DFT results

Task: estimate the r2SCAN result for La2Pd4As3P [P-4m2, no. 115].
Answer: Re(ε) at 633 nm 3.4 and ε2 at 633 nm 12

Q: What does r2SCAN+rVV10 give for C12H12CdCl2N2O2 [P-1, no. 2]?
A: The stiffness coefficient c24 is 12.6 GPa, the stiffness coefficient c25 is -6.8 GPa, the stiffness coefficient c26 is -3.3 GPa, the stiffness coefficient c34 is 5.7 GPa, the stiffness coefficient c35 is -9.7 GPa and the stiffness coefficient c36 is 0.2 GPa.

Q: What does r2SCAN+rVV10 with HSE06 band edges give for P63mc CdSe(10-10) on F-43m CdS(111)A?
A: The VBO (CdSe − CdS) is 0.61 eV and the CBO (CdSe − CdS) is -0.04 eV.

Task: estimate the HSE06 result for N on Se's site in ZnIn2TeSe3 [P1] (site 1a at 0.39 0.92 0.26) (remark: further charges may be stable).
Answer: (0/-1) CTL above the VBM 0.64 eV and (0/-1) CTL below the CBM 1.02 eV